Within hybrid DFT (HSE06), C24H20BNa [I-42m] is found to have a calculated bandgap energy of 4.71 eV.